## cerium tritelluride [Cmcm]
vdW-DF-cx results
magnetic moment: 0.58 μB/formula unit

## PbLuAgF6 [P-3]
PBE0 results
magnetic moment: 0.00 μB/formula unit

## Cu8FeGa7O16 [P1]
r2SCAN results
remark: the magnetic order is undecided
magnetic moment: 5.00 μB/formula unit

## Ba2TiO3(TeO3) [R3m]
r2SCAN results
magnetic moment: 0.00 μB/formula unit

## Sr2AgHg2V3O12 [I41/acd]
r2SCAN results
magnetic moment: 0.00 μB/formula unit

## LaNiH3 [Pm-3m]
r2SCAN results
magnetic moment: 0.00 μB/formula unit

## SnGe2Si [I-42d]
r2SCAN results
magnetic moment: 0.00 μB/formula unit

## zinc blende magnesium telluride
r2SCAN results
magnetic moment: 0.00 μB/formula unit

## NaSr2NdTi4O12 [P-42m]
r²SCAN+rVV10 results
remark: 4f moments left out
magnetic moment: 0.00 μB/formula unit

## NaCrSi2O6 [C2/c]
r²SCAN+U results
remark: the magnetic order is undecided
magnetic moment: 3.0 μB/formula unit

## LiMgGaAlPbBi [P3m1]
r2SCAN results
magnetic moment: 0.00 μB/formula unit

## LaCoO3 [Imma]
PBE results
remark: another spin order may be lower
magnetic moment: 1.33 μB/formula unit